Simulation summary

| Crystal | Space group | Functional | Result |
|---|---|---|---|
| Ge5F12 | P21/c | r²SCAN+rVV10 | shear modulus G 15 GPa; Young's modulus 37 GPa |
| FeBeSi | I4mm | DFT (r2SCAN) | shear modulus G 190 GPa |
| CsRbSeO3 | P-3m1 | DFT (r2SCAN) | shear modulus G 11 GPa; Young's modulus 28 GPa |
| Li5Nd4LuSe2S8 | R-3m | DFT (r2SCAN) | shear modulus G 26 GPa; Young's modulus 65 GPa |
| Cs2La2Ti3O10 | I4/mmm | DFT (r2SCAN) | shear modulus G 47 GPa; Young's modulus 113 GPa |
| La2CoGaO6 | R-3 | r²SCAN+U | shear modulus G 74 GPa; Young's modulus 196 GPa |
| GdNbN2 | R-3m | DFT (r2SCAN) | shear modulus G 142.1 GPa; Young's modulus 355 GPa |
| VCo2Be | Fm-3m | DFT (r2SCAN) | shear modulus G 125 GPa; Young's modulus 312 GPa |
| Li5CaYbBi3 | I4mm | r²SCAN+rVV10 | shear modulus G 26.7 GPa; Young's modulus 64 GPa |
| Ti6Ru9Sn4 | I-4 | DFT (r2SCAN) | shear modulus G 99 GPa; Young's modulus 256 GPa |
| NaAlP2S6 | Fdd2 | DFT (r2SCAN) | shear modulus G 13 GPa; Young's modulus 34 GPa |
| Sc3BeC | Pm-3m | DFT (r2SCAN) | shear modulus G 73 GPa; Young's modulus 176 GPa |
| L12 HfIr3 | - | DFT (PBE) | shear modulus G 153.2 GPa; Young's modulus 388 GPa |
| NdMg2 | Fd-3m | DFT (PBE) | shear modulus G 19 GPa; Young's modulus 48 GPa |
| MnSiB | Cmcm | DFT (r2SCAN) | shear modulus G 134 GPa; Young's modulus 320 GPa |
| CdZnTe2 | I-42d | DFT (r2SCAN) | shear modulus G 19 GPa; Young's modulus 50 GPa |